First-principles data

DFT-r2SCAN run on Sr2AgFe2N3 (C2/c) finished: volume per atom = 16.1 A^3/atom
DFT-r2SCAN run on YMnPb (P63/mmc, #194) finished: volume per atom = 23.9 A^3/atom
DFT-r2SCAN run on Sn3Si3C4Ge2 (Cm, #8), (001) plane strained biaxially by +0.8% finished: volume per atom = 16.7 A^3/atom
DFT-r2SCAN run on YSc2Rh9 (R-3m) finished: volume per atom = 16.4 A^3/atom
PET-OMAD-S (machine-learned potential) run on Pb4SnSe5 (R-3m, #166), at a pressure of 4.5 GPa finished: volume per atom = 25.9 A^3/atom
r2SCAN+rVV10 run on Sn5S6 (C2/m) finished: volume per atom = 24.3 A^3/atom
DFT-PBEsol run on TaNb2Rh3 (P4/mmm) finished: volume per atom = 15.4 A^3/atom
PET-OMat-S (machine-learned potential) run on famatinite-type In3GaAs4, +3% uniaxial strain parallel to [001] finished: volume per atom = 28.4 A^3/atom
r2SCAN+rVV10 run on LaY2AcSe4 (P2/m) finished: volume per atom = 26.5 A^3/atom
r2SCAN+U run on Ni2VBO6 (Pnma, #62) finished: volume per atom = 9.1 A^3/atom
DFT-r2SCAN run on Zr6FeSe2 (Pnnm) finished: volume per atom = 20.3 A^3/atom
DFT-r2SCAN run on KCuNiSe3 (P21/m, #11) finished: volume per atom = 22.2 A^3/atom